{"compound": "Ir2RuSi2", "space_group": "#164", "method": "GGA-PBEsol", "unit cell volume [Å³]": 69.40, "number of formula units Z": 1}
{"compound": "TaFeCaPbO6", "space_group": "#216", "method": "PET-OMat-S (machine-learned potential)", "unit cell volume (Z = 4) [Å³]": 495.6}
{"compound": "BiSbSeTe2", "space_group": "#160", "method": "PET-OMat-S+D3(BJ) (machine-learned potential)", "unit cell volume (hexagonal axes, 15 atoms) [Å³]": 459.1}
{"compound": "La4N2S3", "space_group": "#15", "method": "r2SCAN+SOC", "unit cell volume [Å³]": 855.5, "number of formula units Z": 4}
{"compound": "PdNb5TiTa", "space_group": "#71", "method": "r²SCAN", "unit cell volume [Å³]": 277.4, "number of formula units Z": 2}
{"compound": "V2Hf2CN2", "space_group": "#44", "method": "SG4", "unit cell volume (Z = 2) [Å³]": 160.9, "volume per atom [Å³]": 11.49}
{"compound": "Bi4Ti3O12 (BIT)", "space_group": "#12", "method": "SevenNet-l3i5 (machine-learned potential)", "unit cell volume [Å³]": 508.9, "number of formula units Z": 2}
{"compound": "Sn4GaZnMn6", "space_group": "#191", "method": "MACE-MPA-0 (machine-learned potential)", "unit cell volume (Z = 1) [Å³]": 219.3, "volume per atom [Å³]": 18.28}